Simulation summary

DFT (r2SCAN) gives Ru2Rh4Pt3 [C2/m] an ε_1 at 633 nm of -34 and an optical dielectric constant (imaginary part, 633 nm) of 35.

DFT (r2SCAN) gives Sr3In4Ga2 [C2/m] an ε_1 at 633 nm of 1.7 and an optical dielectric constant (imaginary part, 633 nm) of 28.